Calculated properties

[r2SCAN+U] CsFe3(SeO3)2F6 (space group P-3m1), (10-12) surface, ending in F over O: outward relaxation of surface F atoms relative to the slab center = 0.00 Å
[r2SCAN meta-GGA] half-Heusler MnCoTe, +3% strain applied along the [111] axis: lowest Γ-point phonon frequency excluding acoustic modes (imaginary reported as negative) = 175.6 cm⁻¹
[r2SCAN meta-GGA] TbCo9Si2 (space group I41/amd, #141): mean Bader effective charge Q_B of Tb = 1.64 e, mean Bader effective charge Q_B of Co = -0.22 e, mean Bader effective charge Q_B of Si = 0.15 e
[r2SCAN meta-GGA] CeRuAl (space group Pnma): CIE L* = 81, CIE a* = 0.00, CIELAB b* = -1, C*_ab = 1
[r2SCAN+rVV10] (C6H4O2)(C6I2F4) (space group P-1, #2): bulk modulus B = 12 GPa
[r2SCAN+SOC] ordered Zr0.6Ti0.4N (space group C2/m, #12): N(E) within ~0.4 eV of E_F = 0.373 states/eV per atom
[r2SCAN+rVV10 with HSE06 band edges] alphaII-VO(PO4), F replacing O (F_O), at (x, y, z) = (0.05, 0.73, 0.78), Wyckoff 8g (remark: further charges may be stable): N_unpaired (q = +1) = 0.00, N_unpaired (q = 0) = 1
[r2SCAN + SOC] YbMgGa4 (space group P-6m2, #187) (remark: The undoped crystal's own electrons and holes change the coefficient by 10 μV/K or more up to 10²¹ per cm³ at 300 K, up to 10²¹ at 600 K and up to 10²¹ at 900 K, and the second set's often at heavier doping and lower temperature too. Those values, of which some even have their sign reversed, hang on the overlap, and on giving electrons and holes the same relaxation time. r2SCAN can close a real gap. HSE06 gives these bands no gap): intrinsic electrical conductivity divided by the relaxation time at 300 K = 150 ×10¹⁸ per Ω m s, intrinsic electrical conductivity divided by the relaxation time at 600 K = 170 ×10¹⁸ per Ω m s, intrinsic electrical conductivity divided by the relaxation time at 900 K = 210 ×10¹⁸ per Ω m s
[HSE06 hybrid DFT] half-Heusler TiNiSn (space group F-43m): net magnetization = 0.0 Bohr magnetons per atom
[r2SCAN+U] Co2Ti3Sb(PO4)6 (space group P1, #1): P–O nearest-neighbor distance = 1.50 Å, Ti–O nearest-neighbor distance = 1.88 Å, Co–O nearest-neighbor distance = 2.12 Å, Sb–O nearest-neighbor distance = 2.23 Å
[HSE06 hybrid DFT] Cs3TaS4 (space group I-42m, #121): formation energy per atom = -1.3 eV atom⁻¹
[r2SCAN meta-GGA] CuAuAl (space group C2/m, #12): electric field gradient V_zz at Cu = -2.30 ×10²¹ V/m², EFG asymmetry parameter η at the Cu site = 0.57, modulus of the copper nuclear quadrupole coupling e²Qq/h = 12.2 MHz, highest pure quadrupole resonance frequency of copper = 6.44 MHz, electric field gradient V_zz at Al = 1.80 ×10²¹ V/m², EFG asymmetry parameter η at the Al site = 0.40
[GGA-PBEsol] Fe4Pd3Ni (space group C2/m, #12), (010) face, 5.4-Å-thick slab: E_vac − E_F = 4.4 eV
[r2SCAN+rVV10] C2/c Pd5B2(11-1) on I4/mcm V5Si3(101): ideal work of separation = 3.85 J/m², shortest nearest-neighbor distance across the interface = 2.13 Å, Φ(film) − Φ(substrate) = 0.99 eV
[r2SCAN+U] Fe5O7 (space group Cm, #8): energy above the convex hull = 126 meV per atom, ρ = 5.54 g/cc
[GAM] Pt3Cd (space group Pm-3m, #221), biaxially strained by +0.8% in the (001) plane: lowest Γ-point phonon frequency excluding acoustic modes (imaginary reported as negative) = 117.8 cm⁻¹